Calculated properties

formula & symmetry & functional & result \\
\hline
AuO$_2$Y & P6$_3$/mmc & LDA & volume of the conventional unit cell 125.8 Å³; number of atoms in the cell 8 \\
Sc3AlN4 & Pm-3m & PBE & unit cell volume 87.31 Å³; number of formula units Z 1; volume per atom 10.91 Å³ \\
CH$_8$CuN$_2$O$_5$P$_2$ & C2/c & r2SCAN+rVV10 & unit cell volume (Z = 4) 706.0 Å³; volume per atom 9.290 Å³ \\
Br$_6$InPbPu & P$\bar{3}$1c & r2SCAN+U & unit-cell volume 705.2 Å³; number of atoms in the cell 18; volume per atom 39.18 Å³ \\